Computed values

* gallium monophosphide, Ga vacancy next to a Zn atom occupying a Ga lattice site: HSE06 (remark: Zn_Ga–v_Ga can rearrange into a lower defect; shallow levels aren't counted) lowest stable charge -4 e
* CdSnAs2 (space group Ama2): LDA (remark: doubtful: it includes the strain energy of another functional's geometry) energy relative to the I-42d order 34.73 meV/atom
* RbNaAgAs (space group P21/m): r2SCAN+rVV10 hole mass (along b) 0.70 m_e, hole mass (at 7° from the normal to the ab plane) 1.7 m_e, hole mass (at 7° from a) 1.7 m_e
* SrRuGe3 (space group P63/mmc, hexagonal): r²SCAN mean Bader basin volume (Sr) 17.2 Å³, mean Bader basin volume (Ru) 18.2 Å³, mean Bader basin volume (Ge) 20.5 Å³
* RbInTe2 (space group I4/mcm, tetragonal): r2SCAN + SOC undoped Seebeck coefficient (600 K) -580 μV/K, undoped Seebeck coefficient (900 K) -408 μV/K
* Sn2ZrSe6 (space group R-3): optB88-vdW lowest optical phonon at the zone centre (negative if imaginary) -38.56 cm⁻¹
* NiRhIr (space group I4mm): r²SCAN mean Bader charge (Ni) 0.23 e, mean Bader charge (Rh) -0.05 e, mean Bader charge (Ir) -0.18 e
* Na2CeWN4 (space group Pmn21, orthorhombic): r²SCAN mean Bader charge (Na) 0.85 e, mean Bader charge (Ce) 2.07 e, mean Bader charge (W) 2.38 e, mean Bader charge (N) -1.54 e